First-principles data

* Ca-Ni-Cu compound CaNiCu (Imma): r2SCAN stiffness matrix element C<sub>44</sub> 45.1 GPa, stiffness matrix element C<sub>55</sub> 44.5 GPa, stiffness matrix element C<sub>66</sub> 29.5 GPa
* La<sub>5</sub>Mo<sub>4</sub>O<sub>16</sub> (lanthanum molybdenum oxide) (P1): r²SCAN+U stiffness matrix element C<sub>11</sub> 238 GPa, stiffness matrix element C<sub>12</sub> 112 GPa, stiffness matrix element C<sub>13</sub> 104 GPa, stiffness matrix element C<sub>22</sub> 235 GPa, stiffness matrix element C<sub>23</sub> 103 GPa, stiffness matrix element C<sub>33</sub> 172 GPa
* C<sub>18</sub>H<sub>13</sub>Br (P-1): r²SCAN+rVV10 stiffness matrix element C<sub>45</sub> 1.7 GPa, stiffness matrix element C<sub>46</sub> -0.6 GPa, stiffness matrix element C<sub>56</sub> 1.4 GPa
* Sr-Ni-Bi compound SrNi<sub>4</sub>Bi<sub>12</sub> (Im-3): r²SCAN+rVV10 stiffness matrix element C<sub>11</sub> 123 GPa, stiffness matrix element C<sub>12</sub> 44.2 GPa, stiffness matrix element C<sub>44</sub> 18.2 GPa